First-principles data

[PET-OMat-S (machine-learned potential)] Nb4SbAsBi2 (space group Pc, No. 7): unit-cell volume = 346.1 Å³, number of formula units Z = 2, volume per atom = 21.63 Å³
[r2SCAN+rVV10] UReO6 (space group Pc, No. 7): unit-cell volume (16 atoms) = 253.3 Å³
[r²SCAN] K2NaCl3 (space group Cmmm, No. 65): unit-cell volume = 686.2 Å³, number of atoms in the cell = 24
[PBE] Ti2NbGa (space group F-43m, No. 216): unit-cell volume (16 atoms) = 269.0 Å³